Calculated properties

We ran r2SCAN+rVV10 on Ba1 Bi2 O1 Sr3 (I4mm) and found that its mean on site force constant (Ba) is 55 N/m, its mean on site force constant (Sr) is 74 N/m, its mean on site force constant (Bi) is 65 N/m and its mean on site force constant (O) is 76 N/m.